{"formula": "B2 ScCd", "sg": "Pm-3m", "xc": "GGA-PBE", "cell volume V (2 atoms) [Å³]": 44.22}
{"formula": "Sr2LaRuO6", "sg": "P-1", "xc": "HSE", "volume of the conventional unit cell [Å³]": 146.4, "number of atoms in the cell": 10}